Compound  Symmetry  Functional  Result
Cd3Zn3Se5Te  Cm  HSE06 hybrid DFT  unit cell volume (Z = 2) 646.5 Å³
trigonal YAuTe2  P3m1  r2SCAN+rVV10  unit cell volume (4 atoms) 121.5 Å³; volume per atom 30.37 Å³
rhombohedral GeNbCSn  R3m  rev-vdW-DF2  unit cell volume (hexagonal axes) 234.2 Å³; number of formula units Z 3
Zn3PbTe4  P-43m  TPSS  unit cell volume 266.0 Å³; number of atoms in the cell 8; volume per atom 33.26 Å³